Simulation summary

With DFT-r2SCAN, we obtain for magnesium nickel silicide (Mg4NiSi) [Cmce] a total magnetic moment of 0.00 μB/formula unit.
With r2SCAN+rVV10, we obtain for O6SiSnZr [P-31c] a net magnetic moment of 0.00 μB/formula unit.
Calculations on BaCaSn intermetallic [P4/nmm] with DFT-r2SCAN yield a total magnetic moment per formula unit of 0.00 μB.
With DFT-r2SCAN, we obtain for FNbO7Ta2 [Cm] a net magnetic moment of 0.00 μB per formula unit.